{"formula": "Ni3Y4Zn", "sg": "Pmm2", "xc": "r2SCAN meta-GGA", "reflectivity for light of wavelength 450 nm [%]": 54, "reflectivity for light of wavelength 550 nm [%]": 57, "reflectivity for light of wavelength 633 nm [%]": 58, "reflectivity for light of wavelength 650 nm [%]": 58}
{"formula": "Ca2S", "sg": "R-3m", "xc": "r²SCAN+rVV10", "reflectivity for light of wavelength 450 nm [%]": 4, "reflectivity for light of wavelength 550 nm [%]": 28, "reflectivity for light of wavelength 633 nm [%]": 53, "reflectivity for light of wavelength 650 nm [%]": 57}
{"formula": "MgNiAl3", "sg": "P21/m", "xc": "r2SCAN meta-GGA", "reflectivity for light of wavelength 450 nm [%]": 66, "reflectivity for light of wavelength 550 nm [%]": 64, "reflectivity for light of wavelength 633 nm [%]": 64, "reflectivity for light of wavelength 650 nm [%]": 64}
{"formula": "CoFeNi6", "sg": "P4/mmm", "xc": "r2SCAN meta-GGA", "reflectivity for light of wavelength 450 nm [%]": 66, "reflectivity for light of wavelength 550 nm [%]": 67, "reflectivity for light of wavelength 633 nm [%]": 69, "reflectivity for light of wavelength 650 nm [%]": 68}